| formula | symmetry | system | theory | result |
|---|---|---|---|---|
| KZr2N3 | I4/mmm, No. 139 | neutral vacant N site (Va_N) | PBEsol | change of the net moment by a vacancy 0.00 μB |
| CuAgGaBO4 | I-4, No. 82 | - | MACE-MPA-0 (machine-learned potential) | volume 10.8 Å³/atom |